Computed values

KH (Fm-3m) | DFT (LDA) | cell volume V (Z = 4): 163.6 Å³
Nb2CoAl3 (R-3m) | DFT (r2SCAN) | unit cell volume (hexagonal axes, Z = 3): 264.9 Å³ | volume per atom: 14.72 Å³
Tl2UPu2Se6 (C2/m, No. 12) | r²SCAN+rVV10 | unit-cell volume: 703.1 Å³ | number of formula units Z: 2 | volume per atom: 31.96 Å³
InGa2P3 (Cc, No. 9) | DFT (r2SCAN) | unit cell volume (24 atoms): 526.8 Å³
β′-ZnAg (Pm-3m, No. 221) | DFT (r2SCAN) | unit cell volume (2 atoms): 30.94 Å³
LuBi2O4Br (P4/mmm) | DFT (r2SCAN) | unit cell volume (Z = 1): 136.8 Å³ | volume per atom: 17.10 Å³
Ca3MnNb3N8 (R-3m, No. 166) | DFT (r2SCAN) | unit cell volume (hexagonal axes, 45 atoms): 556.6 Å³ | volume per atom: 12.37 Å³
Rb2ZrO3 (C2/m) | r²SCAN+rVV10 | unit cell volume: 402.7 Å³ | number of atoms in the cell: 24
CdZn2Te3 (P3m1, No. 156) | vdW-DF-cx | volume of the conventional unit cell (6 atoms): 186.0 Å³
Ni2Mn2O7 (Fd-3m, No. 227) | PBE+U | cell volume (Z = 8): 858.0 Å³
CoAl2 (Fm-3m, No. 225) | DFT (r2SCAN) | volume of the unit cell: 176.9 Å³ | number of atoms in the cell: 12 | volume per atom: 14.74 Å³
shandite-type Ni3In2S2 | MACE-MPA-0 (machine-learned potential) | unit cell volume (hexagonal axes, 21 atoms): 348.5 Å³ | volume per atom: 16.60 Å³
BiHf2O3F5 (Cm, No. 8) | hybrid DFT (HSE06) | unit-cell volume (22 atoms): 281.2 Å³
SrCaPd2Si2 (P4mm) | DFT (PBEsol) | unit cell volume: 126.8 Å³ | number of formula units Z: 1 | volume per atom: 21.13 Å³
PbHg4S5 (I-4m2, No. 119) | AM05 | unit cell volume: 541.0 Å³ | number of atoms in the cell: 20
TiTaFeCo (F-43m, No. 216) | DFT (r2SCAN) | volume of the conventional unit cell (Z = 4): 221.1 Å³ | volume per atom: 13.82 Å³
hexagonal ZrO (P-62m) | BEEF-vdW | unit cell volume (Z = 3): 79.00 Å³
TiWCO (R3m, No. 160) | DFT (PBEsol) | volume of the unit cell (hexagonal axes): 124.4 Å³ | number of atoms in the cell: 12
CdZn2SeTe2 (I-4m2, No. 119) | PET-OMat-S (machine-learned potential) | unit cell volume: 354.7 Å³ | number of formula units Z: 2
Ca2NiWO6 (Fm-3m) | MACE-MPA-0 (machine-learned potential) | unit cell volume (40 atoms): 492.6 Å³ | volume per atom: 12.32 Å³
Kurrol's salt (NaPO3) (P21/c) | DFT (r2SCAN) | volume of the unit cell (Z = 8): 516.8 Å³ | volume per atom: 12.92 Å³
Li4CoFeO6 (Cm, No. 8) | DFT (r2SCAN) | conventional cell volume (24 atoms): 254.4 Å³ | volume per atom: 10.60 Å³
Ta2BeGe2 (P4/mbm, No. 127) | DFT (PBEsol) | volume of the unit cell: 151.5 Å³ | number of atoms in the cell: 10 | volume per atom: 15.15 Å³
SrTeSe2 (P4mm) | BEEF-vdW | volume of the conventional unit cell (4 atoms): 122.4 Å³